Simulation summary

Si3As4 (P21/m) by DFT (r2SCAN) -> net magnetization 0.00 μB per atom
AgCu<sub>2</sub>TeO<sub>6</sub> (No. 15) by DFT (r2SCAN) -> net magnetization 0.00 μB per atom
Ca<sub>3</sub>CoO (No. 221), spins up-up-down by DFT (PBEsol) -> net magnetization 0.07 μB per atom
Cs<sub>3</sub>Ag (No. 63) by DFT (r2SCAN) (remark: the magnetic order is undecided) -> net magnetization 0.05 μB per atom
Ba<sub>2</sub>MoO<sub>4</sub> (No. 139) by DFT (r2SCAN) -> net magnetization 0.00 μB per atom
CsSc<sub>3</sub>Ir<sub>11</sub>Sb<sub>2</sub> (No. 123) by DFT (r2SCAN) -> net magnetization 0.00 μB per atom
Sr3Fe3TaSi2O14 (P321) by r2SCAN+U -> net magnetization 0.22 μB per atom
Cu3AlNi2 (P3m1) by HISS (remark: doubtful) -> net magnetization 0.24 μB per atom
BaIr<sub>2</sub>Co (No. 160) by vdW-DF-C09 -> net magnetization 0.50 μB per atom
chromium phosphide, (100)-oriented film, about 9 Å thick by DFT (PBEsol) -> net magnetization 0.41 μB per atom
MnFe<sub>2</sub>Co<sub>2</sub> (No. 42) by DFT (PBEsol) -> net magnetization 1.95 μB per atom
cerium gallate (No. 221) by PBEsol+D3 -> net magnetization 0.20 μB per atom
Mn2TaO5 (Cmcm) by r2SCAN+U -> net magnetization 1.12 μB per atom
Mn<sub>2</sub>Cr<sub>6</sub>Co (No. 71) by DFT (r2SCAN) (remark: doubtful) -> net magnetization 0.04 μB per atom
Sr<sub>2</sub>Cu<sub>2</sub>ZnO<sub>2</sub>S<sub>2</sub> (No. 139) by hybrid DFT (HSE06) -> net magnetization 0.00 μB per atom
K<sub>2</sub>PtAs<sub>2</sub> (No. 63) by DFT (r2SCAN) -> net magnetization 0.00 μB per atom
Be2PCl (Pna21) by hybrid DFT (HSE06) -> net magnetization 0.00 μB per atom
sodium iridate (No. 12) by rVV10 -> net magnetization 0.17 μB per atom
RbCa<sub>2</sub>Th<sub>2</sub>Ti<sub>4</sub>VO<sub>16</sub> (No. 14) by DFT (r2SCAN) -> net magnetization 0.00 μB per atom
V<sub>2</sub>MnPd<sub>6</sub> (No. 12) by DFT (r2SCAN) -> net magnetization 0.00 μB per atom
Eu<sub>2</sub>PBr (No. 166) by r2SCAN+rVV10 -> net magnetization 3.50 μB per atom
copper metavanadate (No. 2), +0.5% uniaxial strain along [001] by hybrid DFT (HSE06) -> net magnetization 0.11 μB per atom
Nb<sub>2</sub>FeCo<sub>9</sub> (No. 123) by DFT (r2SCAN) -> net magnetization 1.03 μB per atom
Ba2Mn3CuGe4 (P4/nmm) by DFT (r2SCAN) -> net magnetization 0.00 μB per atom